{"compound": "cubic RaBa", "space_group": "Fd-3m", "method": "r²SCAN", "volume of the unit cell [Å³]": 1100, "number of atoms in the cell": 16}
{"compound": "tetragonal Pb2ZrTiO6", "space_group": "I4mm", "method": "GGA-PBEsol", "volume of the unit cell (20 atoms) [Å³]": 266.6}
{"compound": "2H-InCuO2", "space_group": "P63/mmc", "method": "PBEsol+U", "volume of the unit cell (Z = 2) [Å³]": 109.3}
{"compound": "monoclinic TiWTaC3", "space_group": "C2/m", "method": "GGA-PBEsol", "volume of the unit cell [Å³]": 248.3, "number of atoms in the cell": 24}
{"compound": "hexagonal Sn2GeSi", "space_group": "P63mc", "method": "r²SCAN", "volume of the unit cell [Å³]": 671.0, "number of formula units Z": 6}
{"compound": "CaPdAgZn", "space_group": "R3m", "method": "vdW-DF", "volume of the unit cell (hexagonal axes, Z = 3) [Å³]": 264.9}
{"compound": "monoclinic Na5LiAs2", "space_group": "C2/m", "method": "GGA-PBEsol", "volume of the unit cell [Å³]": 377.1, "number of formula units Z": 2}
{"compound": "BGaAl2N4", "space_group": "I-4", "method": "PET-OMat-S (machine-learned potential)", "volume of the unit cell [Å³]": 153.3, "number of atoms in the cell": 16}
{"compound": "tetragonal Hf2N2O", "space_group": "I4/mmm", "method": "HSE", "volume of the unit cell (Z = 2) [Å³]": 170.7}
{"compound": "MgCdZn2Se4", "space_group": "I-4", "method": "r2SCAN+rVV10", "volume of the unit cell [Å³]": 395.4, "number of formula units Z": 2}
{"compound": "monoclinic Fe3Si4", "space_group": "C2/m", "method": "r2SCAN+rVV10", "volume of the unit cell (14 atoms) [Å³]": 182.1, "volume per atom [Å³]": 13.01}
{"compound": "tetragonal Ca2La2Ir", "space_group": "P4/mmm", "method": "optB88-vdW", "volume of the unit cell (Z = 1) [Å³]": 182.3}
{"compound": "AuSb", "space_group": "P21/m", "method": "PET-OMat-S (machine-learned potential)", "volume of the unit cell (4 atoms) [Å³]": 92.41}
{"compound": "omeiite (OsAs2)", "method": "GGA-PBEsol", "volume of the unit cell (Z = 2) [Å³]": 101.2}
{"compound": "orthorhombic InAgO", "space_group": "Cmme", "method": "DFT-LDA", "remark": "doubtful: it relaxed to a cell whose proportions differ from the given one's by over 8%", "volume of the unit cell (Z = 4) [Å³]": 202.8}
{"compound": "CaFePtSi2", "space_group": "I-4m2", "method": "PET-OMat-S (machine-learned potential)", "volume of the unit cell (Z = 2) [Å³]": 163.4, "volume per atom [Å³]": 16.34}
{"compound": "tetragonal Sc2OsCo2Ga10", "space_group": "P4/mbm", "method": "GGA-PBE", "volume of the unit cell [Å³]": 470.1, "number of atoms in the cell": 30}
{"compound": "cubic Nb4Ge3", "space_group": "I-43d", "method": "GGA-PBEsol", "volume of the unit cell (Z = 4) [Å³]": 469.0}
{"compound": "orthorhombic Cs2Hg3S4", "space_group": "Ibam", "method": "GGA-PBE", "volume of the unit cell [Å³]": 1130, "number of formula units Z": 4, "volume per atom [Å³]": 31.40}
{"compound": "hexagonal W4MoC5", "space_group": "P-6m2", "method": "r2SCAN+SOC", "volume of the unit cell [Å³]": 103.9, "number of formula units Z": 1, "volume per atom [Å³]": 10.39}
{"compound": "tetragonal RuNi2Cu2Al5", "space_group": "P4/mmm", "method": "PET-OMat-S (machine-learned potential)", "volume of the unit cell (Z = 1) [Å³]": 128.6}
{"compound": "monoclinic AuSi4Sb2", "space_group": "C2/m", "method": "PET-OMAD-S (machine-learned potential)", "volume of the unit cell [Å³]": 294.4, "number of formula units Z": 2}
{"compound": "triclinic Cr3F8", "space_group": "P-1", "method": "r2SCAN+U", "volume of the unit cell (11 atoms) [Å³]": 150.6, "volume per atom [Å³]": 13.69}
{"compound": "Li2SnF6", "space_group": "P-31m", "method": "r2SCAN+rVV10", "volume of the unit cell (9 atoms) [Å³]": 94.05, "volume per atom [Å³]": 10.45}
{"compound": "orthorhombic ZnGeAs2", "space_group": "Pna21", "method": "HSE", "volume of the unit cell [Å³]": 364.8, "number of atoms in the cell": 16, "volume per atom [Å³]": 22.80}
{"compound": "tetragonal LiMn2O4", "method": "r2SCAN+U", "volume of the unit cell (Z = 4) [Å³]": 280.8}
{"compound": "cubic LuCu5", "method": "r²SCAN", "volume of the unit cell [Å³]": 329.3, "number of formula units Z": 4, "volume per atom [Å³]": 13.72}
{"compound": "tetragonal WPd4", "space_group": "I4/m", "method": "DFT-LDA", "volume of the unit cell (10 atoms) [Å³]": 141.8}
{"compound": "TiSiN2O", "space_group": "Cc", "method": "GGA-PBE", "volume of the unit cell (20 atoms) [Å³]": 287.6}
{"compound": "rhombohedral Y2CTe", "space_group": "R-3m", "method": "r2SCAN+rVV10", "volume of the unit cell (hexagonal axes, 12 atoms) [Å³]": 266.2}
{"compound": "orthorhombic Cu2InGaO4", "space_group": "Pnnm", "method": "GGA-PBE", "volume of the unit cell [Å³]": 205.1, "number of atoms in the cell": 16, "volume per atom [Å³]": 12.82}
{"compound": "monoclinic Rb2Li4Ac2BiSb3", "space_group": "Cm", "method": "GGA-PBEsol", "volume of the unit cell [Å³]": 754.1, "number of atoms in the cell": 24, "volume per atom [Å³]": 31.42}